Q: What does r2SCAN+SOC give for MoTa2V3C6 (space group P4mm, tetragonal)?
A: The mean atomic volume is 10.0 Å³ per atom.